DFT results

crystal	symmetry	functional	result
rhombohedral SnZn3Se3Te	R3m	PBEsol	energy of formation -0.43 eV per atom
monoclinic Ca2Pt2GaGe3 (calcium platinum gallium germanide)	Cm	r2SCAN	reflectance (450 nm) 45 %; reflectance (550 nm) 46 %; reflectance (633 nm) 46 %; reflectance (650 nm) 46 %